monoclinic Ag4SrBa3Te6 [Cm] | r2SCAN meta-GGA | unit cell volume 926.4 Å³ | number of formula units Z 2 | volume per atom 33.09 Å³
A15 Mo3Si | r2SCAN meta-GGA | unit cell volume 116.6 Å³ | number of formula units Z 2 | volume per atom 14.57 Å³
orthorhombic PtNa2O2 [Immm] | PET-OMAD-S (machine-learned potential) | unit cell volume (10 atoms) 136.3 Å³
zinc blende CdTe | Stillinger-Weber (force field) | unit cell volume 271.8 Å³ | number of formula units Z 4 | volume per atom 33.98 Å³
tetragonal PtCu [P4/nmm] | GGA-PBEsol | unit cell volume 52.84 Å³ | number of formula units Z 2
zinc blende HgSe | r2SCAN meta-GGA | unit cell volume (Z = 4) 236.0 Å³ | volume per atom 29.50 Å³
CaMoO4 [P21/c] | HSE06 hybrid DFT | unit cell volume 795.8 Å³ | number of formula units Z 4
TaMoAu2 [Cmmm] | PET-OMAD-S (machine-learned potential) | unit cell volume 130.3 Å³ | number of formula units Z 2 | volume per atom 16.29 Å³
Ba2SbAs [Cm] | GGA-PBEsol | unit cell volume 281.3 Å³ | number of formula units Z 2
cubic Ga2Pd6Ca3 [Im-3m] | r2SCAN meta-GGA | unit cell volume (44 atoms) 859.3 Å³ | volume per atom 19.53 Å³
Hf2MnVPt4 [Cmmm] | GGA-PBEsol (remark: doubtful) | unit cell volume 249.0 Å³ | number of atoms in the cell 16
B1 ZnO | r2SCAN meta-GGA | unit cell volume (Z = 4) 77.68 Å³